[r2SCAN with HSE06 band edges] ordered CdGe0.5Si0.5P2 (space group I-4), Ge-on-Si antisite, at the chemical potential limit most favorable to the defect: formation energy (E_F = E_g/2) = 0.04 eV
[r2SCAN with HSE06 band edges] PrHo3S6 (space group P2_1/m), Mg atom occupying a Ho lattice site, Wyck. 2e, frac. coords 0.16 0.25 0.59, defect's lowest-energy growth limit (remark: further charges may be stable): formation energy (E_F = E_g/2) = 0.42 eV
[r2SCAN with HSE06 band edges] PtAs2 (space group Pa-3), P on As's site, in the growth that favours it most: formation energy (E_F = E_g/2) = 0.17 eV
[r2SCAN+rVV10 with HSE06 band edges] ordered Hg0.5Zn0.5Se (space group Pna2_1), Li atom occupying a Hg lattice site, at the chemical potential limit most favorable to the defect: formation energy (E_F = E_g/2) = 0.18 eV